{"formula": "SrCaZr2O6", "sg": "Imm2", "xc": "hybrid DFT (HSE06)", "conventional cell volume [Å³]": 268.5, "number of formula units Z": 2, "volume per atom [Å³]": 13.43}
{"formula": "In2AlGaP2As2", "sg": "P2", "xc": "r2SCAN0", "conventional cell volume (8 atoms) [Å³]": 189.5}
{"formula": "ScMn3S4", "sg": "R-3m", "xc": "optPBE-vdW", "conventional cell volume (hexagonal axes) [Å³]": 416.2, "number of atoms in the cell": 24}
{"formula": "LiCu4Mg9BeAl5Te20", "sg": "P1", "xc": "r2SCAN+rVV10", "conventional cell volume (40 atoms) [Å³]": 1189, "volume per atom [Å³]": 29.73}
{"formula": "Cs2CuBi", "sg": "Cmcm", "xc": "DFT (PBE)", "conventional cell volume [Å³]": 706.2, "number of atoms in the cell": 16, "volume per atom [Å³]": 44.14}
{"formula": "calcium sulfate", "sg": "F-43m", "xc": "DFT (PBEsol)", "conventional cell volume [Å³]": 605.1, "number of formula units Z": 4}
{"formula": "arsenic trioxide", "sg": "P2_1", "xc": "r2SCAN+D4", "conventional cell volume (20 atoms) [Å³]": 322.0, "volume per atom [Å³]": 16.10}
{"formula": "Tl2AgTaS4", "sg": "Cm", "xc": "r2SCAN+rVV10", "conventional cell volume [Å³]": 422.4, "number of formula units Z": 2}